Computed values

formula  symmetry  system  theory  remark  result
MgAl₂O₄(100) [Fd3̄m] deposited on Si(110) [Fd3̄m], lattice match 3  -  -  r2SCAN+rVV10  -  shortest distance across 1.68 Å
Th3P4-type Zr₃N₄  -  -  HSEsol  -  energy of formation -1.77 eV/atom
amorphous Sn₀.₆₇Zn₀.₁₇In₀.₁₆O₁.₇₅  -  -  r2SCAN with HSE06's shift  a learned potential made the glass  refractive index at 633 nm 2.094
ordered W₀.₆Mo₀.₄  Fmmm  -  DFT-PBEsol  -  volume 15.5 Å³/atom
SiPN3  P21  holes  r2SCAN + spin-orbit coupling  -  highest power factor over relaxation time (300 K) 18 ×10¹⁰ W/(m K² s); highest power factor over relaxation time (600 K) 40 ×10¹⁰ W/(m K² s); highest power factor over relaxation time (900 K) 54 ×10¹⁰ W/(m K² s)
titanium technetium antimonide TiTc₂Sb  Fm3̄m  -  r2SCAN+rVV10  -  shear modulus 112 GPa; Young's modulus 289 GPa
lanthanum iron phosphide La₂Fe₂₅P₁₂  Pbam  -  DFT-r2SCAN  -  mean Bader charge (La) 1.52 e; mean Bader charge (Fe) 0.33 e; mean Bader charge (P) -0.95 e
TcOs intermetallic  P6̄m2  -  DFT-r2SCAN  -  mean interband ε2 from 800 to 2500 nm 35